Calculated properties

| Compound | Space group | Theory | Remark | Photon energy at which absorption reaches 1 per μm [eV] |
|---|---|---|---|---|
| RuAsSe | P21/c | r²SCAN+rVV10 with independent particles and HSE06's gap, where absorption reaches 1 per μm | by direct transitions alone, 0.43 eV above the indirect gap | 1.67 |
| KNaTe3 | Pmmn | r²SCAN+rVV10 with independent particles and HSE06's gap, where absorption reaches 1 per μm | by direct transitions alone, 0.75 eV above the indirect gap | 1.58 |
| Sn2O3 | No. 14 | r²SCAN with independent particles and HSE06's gap, where absorption reaches 1 per μm | by direct transitions alone, 0.23 eV above the indirect gap | 2.82 |
| ZrBrCl | R3m | r²SCAN+rVV10 with independent particles and HSE06's gap, where absorption reaches 1 per μm | by direct transitions alone, 0.72 eV above the indirect gap | 2.00 |